DFT results

We ran r²SCAN on a substitutional silver impurity at the cadmium site in defect chalcopyrite Al$_{2}$CdSe$_{4}$ (No. 82) (1/5 substitution) and found that its lattice parameter along the a axis is 5.847 angstrom, its lattice constant c is 10.64 angstrom, its mean dopant–neighbour distance over the 4 closest atoms is 2.612 angstrom and its relative change in volume per atom is -0.284 %.
We ran r2SCAN+rVV10 on CrNa$_{2}$Se$_{2}$ (No. 72) and found that its calculated density is 3.59 g/cc, its energy relative to the most stable decomposition products is 123 meV/atom and its cohesive energy of the solid is 3.25 eV per atom.
When AsF$_{6}$Na (No. 5) is calculated with r²SCAN, the volume per atom is 14.2 Å³/atom.
When 10^15 cm⁻³ Li-doped CuBr from growth at 200 °C and anion share 0.8 is calculated with VASP (PBEsol with hybrid band edges) (remark: a lower limit), the decimal logarithm of the solubility in atoms per cubic centimetre is 21.50.
We ran r²SCAN on AsCoHf (No. 62) and found that its theoretical E$_{g}$ is 0.00 eV.
When CrF$_{6}$Zn (No. 148) is calculated with r2SCAN+U, the theoretical minimum direct band gap is 1.09 eV.
We ran PBEsol on KF (Fm-3m) (+3% biaxial strain in the (001) plane, other dimensions held) and found that its E$_{strain}$ is 6.536 meV/atom and its half-trace of the in-plane stress tensor (compression negative) is 2.066 GPa.
When CaCl$_{2}$ (No. 164) is calculated with r2SCAN+rVV10, the enthalpy of formation is -2.77 eV per atom. Measurements on CaCl2 (Pnnm) find a formation enthalpy of -795.8 kJ/mol.